Within r2SCAN+rVV10, the neutral carbon interstitial in Ta₂NbWCo₈ [P3m1, trigonal] (36-atom cell, chemical potentials of the pure elements) (remark: doubtful: it includes the strain energy of another functional's geometry) is found to have a formation energy of 0.77 eV.

A neutral N vacancy in Ti6ON2 [P-31m] (N-rich) was studied in r²SCAN, where its formation energy equals 4.32 eV.

Within MACE-MPA-0+D3(BJ) (machine-learned potential), neutral interstitial indium in In₃GaPSb₃ [P1, triclinic] (32-atom cell, chemical potentials of the pure elements) is found to have a formation energy of 1.36 eV.

A neutral missing titanium atom (site 2 of 3) in ZrTi₅C₆ [P3̄m1, trigonal] (48-atom cell, chemical potentials of the pure elements) was studied in PET-OMAD-S (machine-learned potential) (remark: doubtful: the cell's symmetry or starting geometry may have kept it from a lower structure), where its formation energy equals 9.19 eV.

Within r²SCAN, a neutral missing oxygen atom in Pb₂ZrTiO₆ (PZT 50/50) [I4mm, tetragonal] (Wyckoff 8c, x = 0.24, y = 0.24, z = 0.68, oxygen-rich) is found to have a formation energy of 5.19 eV.

Within r²SCAN, a neutral Ge vacancy in SnGeO4 [I41md] (Ge-rich) is found to have a formation energy of 11.27 eV.

A neutral selenium-on-zirconium antisite defect in Zr₃TiIn₃Se₈ [R3̄m, rhombohedral] (30-atom cell, chemical potentials of the pure elements) was studied in r²SCAN (remark: doubtful: it includes the strain energy of another functional's geometry), where its formation energy equals 3.50 eV.

Within r2SCAN+rVV10, a neutral gold-on-magnesium antisite defect (next to 2 Au, 4 Mg and 6 Pt) in Mg₆Pt₅Au [P2/m, monoclinic] (24-atom cell, chemical potentials of the pure elements) (remark: doubtful: it includes the strain energy of another functional's geometry) is found to have a formation energy of 1.26 eV.

Within GGA-PBEsol, a neutral missing gallium atom (site 2 of 2) in BaSrGa₂Al₂ [P4mm, tetragonal] (24-atom cell, chemical potentials of the pure elements) is found to have a formation energy of 1.86 eV.

A neutral missing nickel atom in perovskite potassium nickel trifluoride [Pm3̄m, cubic] (μ_Ni at the Ni-rich limit) was studied in r2SCAN+U, where its formation energy equals 6.89 eV.

Within r²SCAN, a neutral missing ruthenium atom in Ru₃Sn₇ [Im3̄m, cubic] (μ_Ru at the Ru-rich limit) is found to have a formation energy of 1.16 eV.

A neutral missing arsenic atom in ordered InSb₀.₇₅As₀.₂₅ [P4̄3m, cubic] (μ_As at the As-rich limit) was studied in r2SCAN+rVV10, where its formation energy equals 2.93 eV.

A neutral arsenic-on-gallium antisite defect in ordered In₀.₆₂₅Ga₀.₃₇₅As [P3m1, trigonal] (32-atom cell, chemical potentials of the pure elements) was studied in vdW-DF2 (remark: doubtful: it includes the strain energy of another functional's geometry), where its formation energy equals 1.77 eV.

A neutral missing platinum atom in Ca₆RhPt [P3̄1c, trigonal] (32-atom cell, chemical potentials of the pure elements) was studied in GGA-PBEsol, where its formation energy equals 1.87 eV.

Within r²SCAN, a neutral Rh vacancy (site 1 of 3) in Sr2Rh4AgSn3 [P-4m2] (30-atom cell, from the pure elements) is found to have a formation energy of 1.41 eV.

Within PET-MAD-S 1.6 (machine-learned potential), a neutral copper-on-cadmium antisite defect in Cu₂CdGeS₄ (copper cadmium germanium sulfide) [I4̄2m, tetragonal] (32-atom cell, chemical potentials of the pure elements) is found to have a formation energy of 0.89 eV.

A neutral indium-on-phosphorus antisite defect in In₂Al₂N₃P [Pm, monoclinic] (32-atom cell, chemical potentials of the pure elements) was studied in HSE (remark: doubtful: it includes the strain energy of another functional's geometry), where its formation energy equals 1.53 eV.

Within r2SCANh, a neutral O vacancy in ZnNiSi2O6 [C2/c] (O-rich) is found to have a formation energy of 5.47 eV.

The neutral oxygen interstitial in hexagonal Nb₅Ge₃ (32-atom simulation cell, Ge-rich chemical potentials) was studied in LAK (remark: doubtful: it includes the strain energy of another functional's geometry), where its formation energy equals -3.88 eV.

A neutral missing beryllium atom in Be₂PN₃ [Cmc2₁, orthorhombic] (μ_Be at the Be-rich limit) was studied in r²SCAN, where its formation energy equals 6.96 eV.

Within PET-OMat-S (machine-learned potential), a neutral missing sulfur atom (site 1 of 5) in W₃MoS₅Te₃ [Pm, monoclinic] (24-atom cell, chemical potentials of the pure elements) (remark: doubtful: it includes the strain energy of another functional's geometry) is found to have a formation energy of 3.11 eV.

Within GGA-PBEsol, a neutral tellurium-on-niobium antisite defect (next to 3 Nb, 1 Se and 5 Te) in Nb₄GaTe₆Se₂ [Imm2, orthorhombic] (26-atom cell, chemical potentials of the pure elements) is found to have a formation energy of 2.55 eV.

Within BLYP, a neutral missing indium atom (site 1 of 4) in In₄Ga₃AlP₈ [Pm, monoclinic] (32-atom cell, chemical potentials of the pure elements) (remark: doubtful: it includes the strain energy of another functional's geometry) is found to have a formation energy of 2.91 eV.

A neutral O vacancy in Gd3BiO3 [C2/m] (site 4i at 0.34 0 0.99, O-rich) was studied in r²SCAN, where its formation energy equals 6.53 eV.

Within r²SCAN, a neutral missing oxygen atom (site 1 of 3) in CdSnGeO₅ [C2/c, monoclinic] (32-atom cell, chemical potentials of the pure elements) is found to have a formation energy of 3.97 eV.

A neutral missing nickel atom in Ni₃In₇ [Im3̄m, cubic] (μ_Ni at the Ni-rich limit) was studied in r²SCAN, where its formation energy equals 0.85 eV.

The neutral hydrogen interstitial in Ta₂Mo [I4/mmm, tetragonal] (27-atom simulation cell, Ta-rich chemical potentials) was studied in rev-vdW-DF2 (remark: doubtful: it includes the strain energy of another functional's geometry), where its formation energy equals -0.30 eV.

Neutral interstitial selenium in Zn₆SSe₂Te₃ [Pm, monoclinic] (24-atom cell, chemical potentials of the pure elements) was studied in r²SCAN (remark: doubtful: it includes the strain energy of another functional's geometry), where its formation energy equals 2.04 eV.

Within r²SCAN, a neutral missing zinc atom in LaAg₂Zn [R3̄m, rhombohedral] (32-atom cell, chemical potentials of the pure elements) is found to have a formation energy of 1.03 eV.

A neutral missing lutetium atom in Lu₃ScO₆ [R3̄, rhombohedral] (μ_Lu at the Lu-rich limit) was studied in r²SCAN, where its formation energy equals 14.05 eV.

A neutral missing oxygen atom in TiSn₇O₁₆ [Immm, orthorhombic] (Wyckoff position 4e at (0.3, 0, 0), O-rich limit) was studied in r²SCAN, where its formation energy equals 4.38 eV.

Within r²SCAN, a neutral missing oxygen atom in In₄Sn₃O₁₂ [P1, triclinic] (under O-rich growth conditions, 1a site at x = 0.3, y = 0.76, z = 0.55) is found to have a formation energy of 3.57 eV.